Simulation summary

We ran DFT (r2SCAN) on BaSrPdO3 (Imm2, no. 44) and found that its calculated direct gap Eg^dir is 0.95 eV.

We ran DFT (r2SCAN) on Pd2AgSn8 (C2/m) and found that its average volume per atom is 24 Å^3/atom.

We ran r2SCAN+rVV10 on Ti(0001) on a HfSi2(101) substrate and found that its interfacial separation is 1.61 Å.

We ran DFT (r2SCAN) on SmRuGe (Pnma, no. 62) and found that its worst-axis ρ0λ is 36.3 ×10⁻¹⁶ Ω m².